## cubic rhenium trioxide (Pm-3m)
WC results
density of states N(E) averaged over approximately E_F ± 0.2 eV: 0.212 states/eV per atom
average v_F: 8.962 10⁵ m/s

## tantalum diselenide (Fmm2), ε_biax = +2% in the (010) plane, all other strains zero
HSEsol+SOC results
density of states N(E) averaged over approximately E_F ± 0.2 eV: 0.502 states/eV per atom
average v_F: 3.710 10⁵ m/s

## BaRh₂GaAs (I4mm), ε_biax = +1% in the (100) plane
MS-PBEl results
density of states N(E) averaged over approximately E_F ± 0.2 eV: 0.258 states/eV per atom

## RuPdSb (F-43m)
r²SCAN results
density of states N(E) averaged over approximately E_F ± 0.2 eV: 0.547 states/eV per atom
average v_F: 5.520 10⁵ m/s